DFT results

* hexagonal Gd2O3 [P-3m1, #164]: HSEsol (remark: other calculations of this phase find no net moment) magnetic moment per formula unit 14.0 μB
* RbAgSe [P63/mmc, #194]: r²SCAN+rVV10 magnetic moment per formula unit 0.00 μB
* Cr2Nb2C3Si [P3m1, #156]: LDA (remark: another spin order may be lower) magnetic moment per formula unit 1.06 μB
* BaCrNiAs2 [I-4m2, #119]: vdW-DF-cx magnetic moment per formula unit 1.99 μB